Computed values

At the r²SCAN+rVV10 level, lithium calcium nitride (Li$_{2}$Ca$_{2}$N) in R$\bar{3}$m shows an energy width ΔE of the transparent range above the lowest plasmon resonance of 0.00 eV, a hyperbolic bandwidth of 0.28 eV, a C* value in CIELAB colour space of 35, a perceptual lightness L* of 75, a redness (a*) of 12 and a b* (yellowness/blueness) of 33.
According to r2SCAN, CaSc$_{3}$AsSe$_{3}$ in Pm$\bar{3}$m has an energy width ΔE of the transparent range above the lowest plasmon resonance of 0.00 eV, a hyperbolic bandwidth of 0.00 eV, a C* value in CIELAB colour space of 12, a perceptual lightness L* of 50.8, a redness (a*) of -5 and a b* (yellowness/blueness) of -11.